Simulation summary

## HfIn (space group P4/mmm, #123), (001) facet, outermost layer Hf, subsurface In
r²SCAN results
electron work function: 4.34 eV

## NbVO5 (space group P21/c, #14)
r²SCAN results
E_above_hull: 0.0 meV atom⁻¹
atomization energy per atom: 6.33 eV/atom
ρ: 3.26 g cm⁻³

## Na4Au2AsP (space group Amm2)
r²SCAN shifted to the HSE06 gap results
computed onset–gap separation (E_onset − E_gap): 0.28 eV
direct optical absorption onset E_onset at 10 μm⁻¹: 1.29 eV
photovoltaic efficiency limit of a 0.5 μm film from direct optical transitions: 22.2 %

## Pd2Cu2Ag2Au (space group C2/m, #12)
r²SCAN results
stiffness coefficient c44: 50.9 GPa
stiffness coefficient c55: 32.1 GPa
stiffness coefficient c66: 62.7 GPa
stiffness coefficient c15: -21.0 GPa
stiffness coefficient c25: 3.9 GPa
stiffness coefficient c35: 20.7 GPa

## V3BO6 (space group Pnma, #62)
r²SCAN+U results
electron effective mass m*: 5.50 m_e

## Zr2Ag (space group C2/m, #12)
r²SCAN results
average net Bader charge per Zr atom: 0.53 e
average net Bader charge per Ag atom: -1.06 e

## CaO (space group P63/mmc, #194)
r²SCAN results
rms thermal displacement of Ca atoms parallel to c at 298 K: 0.072 angstrom
r.m.s. amplitude of thermal vibration of Ca transverse to the c-axis at T = 298 K: 0.070 angstrom
rms thermal displacement of O atoms parallel to c at 298 K: 0.076 angstrom
r.m.s. amplitude of thermal vibration of O transverse to the c-axis at T = 298 K: 0.079 angstrom

## Cs2LiRhI6 (space group P-3m1, #164)
r²SCAN+rVV10 results
E_above_hull: 1 meV atom⁻¹
atomization energy per atom: 2.91 eV/atom
ρ: 5.01 g cm⁻³
ΔHf (incl. SOC): -1.124 eV/atom

## Tl2U3Te6 (space group C2/m, #12)
r²SCAN+rVV10 results
Fermi-level density of states: 0.46 per eV per atom

## YMn2Fe3 (space group P6mm, #183)
r²SCAN results
net magnetization: 0.00 Bohr magnetons per atom

## K3LuV2O8 (space group P-3m1, #164)
HSE06+BSE results
remark: doubtful
binding energy E_bind of the lowest momentum-direct exciton: 2.405 eV
excitation energy of the lowest-lying bright excitonic state: 3.153 eV
589 nm refractive index with excitonic contributions included: 1.877

## Na2BaPuCl8 (space group P2/m)
r²SCAN+rVV10 results
Pu-site μ_spin magnitude (incl. SOC): 3.79 μB
total spin moment M_spin with spin–orbit coupling (SOC): 3.85 μB per formula unit

## Cu2As (space group P4/nmm, #129)
r²SCAN results
relative change in cell parameter a (%) for a relative volume change of 1%: 0.40
axial strain εc (%) at a volume strain of 1%: 0.19

## Sr0.5Pb0.5Sn0.75Ti0.25O3/KNbO3 heterojunction grown on Sr0.5Pb0.5Sn0.75Ti0.25O3(001)
a dielectric-dependent hybrid with spin–orbit coupling results
remark: this method failed a lab check: barrier for electrons
conduction band lineup (KNbO3 measured from Sr0.5Pb0.5Sn0.75Ti0.25O3): -1.715 eV

## La4Bi3Te (space group P2/c)
r²SCAN results
formation energy from the elements: -1.47 eV/atom

## Ta3W4GeSi13 (space group I4mm, #107)
r²SCAN+rVV10 results
net magnetization: 0.00 Bohr magnetons per atom

## Y3Co7Pd2 (space group R-3m, #166)
HSE06 results
remark: doubtful
V/N: 16.7 Å³ per atom

## CsLiZnTe2 (space group I-4m2, #119)
DD-r²SCANH with spin-orbit coupling results
computed band gap: 2.78 eV

## Y3Cu2B2N3 (space group I4/mmm, #139)
r²SCAN results
incompressibility: 172 GPa

## Hf4ZnN2S (space group P-6m2, #187), neutral N self-interstitial (N_i), 32-atom supercell, elemental reference states
PET-OMAD-S (machine-learned potential) results
ΔEf: -0.98 eV

## CrRh6Ga5 (space group Cmmm, #65)
r²SCAN results
net magnetization: 0.00 Bohr magnetons per atom

## Sc2PbSnO6 (space group R3, #146), (0001) in-plane biaxial strain of +2%
r²SCAN results
strain energy Es: 9.875 meV atom⁻¹
direction-averaged in-plane stress σip (positive for tension): 5.995 GPa

## Hf3FeNi2 (space group Cmmm, #65)
r²SCAN results
net magnetization: 0.23 Bohr magnetons per atom

## HoAg2In (space group Fm-3m, #225)
r²SCAN results
5d orbital population per Ho atom (occupied states): 2.3
centroid of the occupied Ho 5d PDOS (EF = 0): -2.41 eV
4d orbital population per Ag atom (occupied states): 9.7
centroid of the occupied Ag 4d PDOS (EF = 0): -5.29 eV
5s orbital population per In atom (occupied states): 1.2
centroid of the occupied In 5s PDOS (EF = 0): -6.06 eV